melilite-type Na$_{2}$LiBe$_{2}$F$_{7}$ by r2SCAN => compression modulus 42 GPa
Zr$_{5}$Nb (space group Cmmm) by r2SCAN => compression modulus 94 GPa